Calculated properties

Within HSE06, the (100) surface of YbCeSe3 (space group Cmcm) (6.0 Å film) is found to have a calculated E_gap of 0.4 eV.
PbLaKSeTe2 (space group No. 63) (lattice fixed to that of PbLaAgSeTe2) was studied in DSH+SOC, where its calculated E_gap equals 0.6 eV.
Within HSE06, AlMoS3 (space group R-3) is found to have a calculated E_gap of 0.8 eV.
Within HSE06, rhodochrosite (manganese carbonate) is found to have a calculated E_gap of 5.4 eV.
Rb2LiDyBr6 (space group Fm-3m) was studied in r2SCAN+rVV10 (remark: 4f levels left out), where its calculated E_gap equals 4.7 eV.
Within HSE06, K3Na3ZnF8 (space group No. 166) is found to have a calculated E_gap of 7.2 eV.
MgB2F8 (space group No. 12) was studied in mTASK, where its calculated E_gap equals 13.4 eV.
Within r2SCAN, Sr3CaSc3In4GaO16 (space group No. 6) is found to have a calculated E_gap of 3.5 eV.